| formula | space group | system | method | harmonic phonon specific heat Cph at 298 K using the r2SCAN functional [J/(mol K)] |
|---|---|---|---|---|
| CsTlAg2I4 | P4/mcc | element: Ag | r²SCAN+rVV10, harmonic, at constant volume | 197.6 |
| Sc2SiBSe | P-6m2 | - | r²SCAN, harmonic, at constant volume | 103.5 |
| Rb2PdCl3F | Amm2 | - | r²SCAN, harmonic, at constant volume | 163.8 |
| cubic BaSnO3 | Pm-3m | - | r²SCAN, harmonic, at constant volume | 103.0 |
| intermetallic SrCa2Zn2 | Cmmm | - | r²SCAN, harmonic, at constant volume | 121.5 |
| lanthanum zinc telluride La4ZnTe3 | Cmmm | - | r²SCAN+rVV10, harmonic, at constant volume | 195.2 |
| titanium tin oxide TiSn2O4 | P4_2/mbc | - | r²SCAN, harmonic, at constant volume | 141.4 |
| Ba4B2ON4 | Cmce | - | r²SCAN, harmonic, at constant volume | 216 |